DFT results

Calculations on the calcium aluminum silicide CaAlSi [#194] with r2SCAN yield a N(E$_F$) of 0.35 per eV per atom.
Calculations on amorphous GeAsSe (atomic ratio Ge:As:Se = 30:31:39) with r2SCAN with HSE06's shift (remark: a learned potential made the glass) yield a n (λ = 1550 nm) of 3.279.